Computed values

BaSrBiSbO6 (R3, rhombohedral) by HSE06 (remark: with spin-orbit coupling) => formation energy with respect to competing phases 51 meV atom⁻¹